DFT results

r2SCAN meta-GGA predicts that Hf₇Ni₃ (P6₃mc, hexagonal) has an occupation n_5d per Hf atom of 3.1, a Hf 5d-band center vs. EF (occupied states) of -1.93 eV, an occupation n_3d per Ni atom of 8.7 and a Ni 3d-band center vs. EF (occupied states) of -2.74 eV.